Simulation summary

HSE gives a B–Pt defect pair (BSi–PtSi) in silicon-I (remark: shallow levels aren't counted) an upper limit of the stable charge-state range of 1 e and a most negative thermodynamically stable charge state of -1 e.